Within DFT-r2SCAN, Zn3In2O6 [R3m] is found to have an average Bader charge of Zn of 1.29 e, an average Bader charge of In of 1.94 e and an average Bader charge of O of -1.29 e.
Within DFT-r2SCAN, monoclinic Sc₅Cu₂Ga₅ [No. 12] is found to have a principal EFG component Vzz at the Cu site of -1.20 ×10²¹ V/m², a Cu quadrupolar asymmetry parameter ηQ of 0.25, a magnitude of the Cu quadrupole coupling constant of 6.38 MHz and a max. NQR freq. (Cu) of 3.22 MHz.